compound	symmetry	method	largest magnetic moment from the spin density integrated over an atomic sphere [μ_B]
MnRh2IrS8	P2/m	DFT (r2SCAN)	0.78